First-principles data

According to r2SCAN+rVV10, RbNaHF (P4/nmm) has a density of 2.84 g/cm³, an energy above competing phases of 42 meV/atom and a cohesive energy of 2.88 eV/atom.
According to r2SCAN+rVV10, BiSeI (Pnma) has a density of 6.75 g/cm³, an energy above competing phases of 56 meV/atom and a cohesive energy of 2.67 eV/atom. In experiments on it, the density is 7.16 g/cm³ (298 K, X-ray).
At the r2SCAN level, Y3Pd2Zn2Si4 (C2/m) shows a density of 6.12 g/cm³, an energy above competing phases of -6 meV/atom, a cohesive energy of 4.68 eV/atom and a states at Fermi level of 0.23 per eV per atom.
At the r2SCAN+rVV10 level, YGaBr (P-3m1) shows a density of 5.14 g/cm³, an energy above competing phases of -45 meV/atom, a cohesive energy of 4.38 eV/atom and a states at Fermi level of 0.18 per eV per atom.
At the r2SCAN level, ThFeP₂ (P4/nmm) shows a density of 8.03 g/cm³, an energy above competing phases of 138 meV/atom, a cohesive energy of 5.31 eV/atom and a states at Fermi level of 0.68 per eV per atom.
According to r2SCAN, ScCuAl (Cmcm) has a density of 4.64 g/cm³, an energy above competing phases of 28 meV/atom, a cohesive energy of 4.30 eV/atom and a states at Fermi level of 0.73 per eV per atom.
At the PBEsol level, gahnite (ZnAl₂O₄) shows a density of 4.587 g/cm³, a mean distance to the nearest neighbour of 1.922 Å, a lattice constant a of 8.098 Å and a mean distance from Zn to its 4 nearest neighbours of 1.950 Å. Experimentally, ZnAl2O4 (Fd-3m) has a density of 4.6 g/cm³ (gahnite, cubic spinel, mineral, specific gravity) and a = 8.1 Å (H1_1 (spinel type), diffraction).
According to r2SCAN, CsGaMo₂O₈ (P-3) has a density of 4.04 g/cm³, an energy above competing phases of -13 meV/atom and a cohesive energy of 5.31 eV/atom.